Compound; Symmetry; Theory; E_mix (ref. Fe₃Al and Co₃Al, both Fm3̄m) [meV per atom]; Poisson's ratio (Hill); Longitudinal wave velocity of the polycrystalline aggregate [km/s]; Speed of sound (shear waves, polycrystal) [km/s]; Debye temperature derived from elastic moduli [K]
Fe4Co5Al3; Imm2; DFT-PBEsol; -122.7; 0.290; 6.833; 3.715; 553.3